[r²SCAN] Ti₆In₂C [No. 225]: reflectivity at 450 nm = 52 %, reflectivity at 550 nm = 50 %, reflectivity at 633 nm = 54 %, reflectivity at 650 nm = 53 %
[r²SCAN] AgZn₅Al₆ [No. 65]: reflectivity at 450 nm = 83 %, reflectivity at 550 nm = 75 %, reflectivity at 633 nm = 78 %, reflectivity at 650 nm = 80 %
[r²SCAN] Ca₃In₂Sn₃ [No. 63]: reflectivity at 450 nm = 59 %, reflectivity at 550 nm = 61 %, reflectivity at 633 nm = 58 %, reflectivity at 650 nm = 58 %
[r2SCAN+rVV10] 1T-NbSe2 [P-3m1]: reflectivity at 450 nm = 23 %, reflectivity at 550 nm = 30 %, reflectivity at 633 nm = 42 %, reflectivity at 650 nm = 44 %
[r²SCAN] La₂AuO₂ [No. 139]: reflectivity at 450 nm = 19 %, reflectivity at 550 nm = 14 %, reflectivity at 633 nm = 13 %, reflectivity at 650 nm = 12 %
[r²SCAN] ZrPd₂Zn₃ [No. 191]: reflectivity at 450 nm = 54 %, reflectivity at 550 nm = 51 %, reflectivity at 633 nm = 53 %, reflectivity at 650 nm = 54 %
[r²SCAN] Y₆MgRh₂ [No. 71]: reflectivity at 450 nm = 52 %, reflectivity at 550 nm = 56 %, reflectivity at 633 nm = 58 %, reflectivity at 650 nm = 56 %
[r²SCAN] Rh₈Pt₃ [No. 12]: reflectivity at 450 nm = 77 %, reflectivity at 550 nm = 81 %, reflectivity at 633 nm = 82 %, reflectivity at 650 nm = 82 %
[r²SCAN] TiPd6Au5 [Cmmm]: reflectivity at 450 nm = 63 %, reflectivity at 550 nm = 65 %, reflectivity at 633 nm = 67 %, reflectivity at 650 nm = 67 %
[r²SCAN] Zr₂Pd₃Ag [No. 99]: reflectivity at 450 nm = 42 %, reflectivity at 550 nm = 43 %, reflectivity at 633 nm = 39 %, reflectivity at 650 nm = 38 %
[r²SCAN] Ca₆RhAg₅ [No. 65]: reflectivity at 450 nm = 58 %, reflectivity at 550 nm = 65 %, reflectivity at 633 nm = 69 %, reflectivity at 650 nm = 70 %
[r²SCAN] Y4ZnAl3 [P4/mmm]: reflectivity at 450 nm = 57 %, reflectivity at 550 nm = 59 %, reflectivity at 633 nm = 62 %, reflectivity at 650 nm = 61 %